compound & symmetry & theory & remark & bulk/shear modulus ratio & longitudinal wave velocity [km s⁻¹] & transverse elastic wave velocity vt [km s⁻¹] & average sound velocity [km s⁻¹] & Debye temperature θD [K] & amorphous limit of the lattice thermal conductivity [W m⁻¹ K⁻¹] \\
\hline
CuGa3As2Se2 & P-4m2, no. 115 & r²SCAN & - & 1.83 & 4.75 & 2.67 & 2.97 & 315 & 0.71 \\
Sr3Sn2N2 & I4/mmm, no. 139 & r²SCAN & metallic, and in good metals electrons carry most of the heat & 1.47 & 4.43 & 2.65 & 2.93 & 304 & 0.66 \\